compound & space group & theory & result \\
\hline
Zn$_2$La$_4$O & I4/mmm & r²SCAN & O 2p orbital occupancy per atom 4.7; centre of gravity of the occupied O 2p states with respect to the Fermi energy -5.22 eV \\
CrZn$_2$N$_3$ & Cmc2$_1$ & r²SCAN & μ_Cr 0.94 μ_B \\